formula & space group & theory & remark & result \\
\hline
Al$_{3}$Ga$_{4}$MgBa$_{2}$ & P-4m2 & r²SCAN & - & absorption of a small sphere in water (400 to 700 nm) 12 μm²/μm³; absorption of a small sphere in water (700 to 1350 nm) 5.5 μm²/μm³ \\
YTaIr2Sb2 & Pmn21 & BLYP & doubtful: it includes the strain energy of another functional's geometry & formation energy -0.73 eV/atom \\